Sc₂Pd (Fd3̄m) | r²SCAN+rVV10 | cell volume V (96 atoms) 1908 Å³
Mg₃Zn₂Cu (Cmmm) | PET-OMat-S (machine-learned potential) | cell volume V 203.9 Å³ | number of formula units Z 2
α-KrF2 (I4/mmm) | rev-vdW-DF2 | cell volume V 111.0 Å³ | number of formula units Z 2
AgGa5S4Se4 (P-42m) | PET-OMat-S (machine-learned potential) | cell volume V 341.4 Å³ | number of formula units Z 1 | volume per atom 24.39 Å³